Calculated properties

r2SCAN+rVV10 run on triclinic C24H20Br2O6 [P-1] finished: energy of formation = -0.20 eV/atom
DFT-r2SCAN run on Y5Ru [P4/mmm] finished: interband ε2 (3 eV) = 11, interband ε2 (5 eV) = 4.5
r2SCAN+rVV10 with HSE06 band edges run on rhombohedral NaHoS2(10-14)/cubic RbF(100) heterojunction (remark: 4f levels left out) finished: valence offset (film less substrate) = 4.52 eV, conduction offset (film less substrate) = -0.110 eV
DFT-r2SCAN run on BaSiO3 [C2/c], (110) surface, ending in half a plane of Ba over O, O, Ba and Si, from the bulk band edges finished: surface ionization energy = 5.70 eV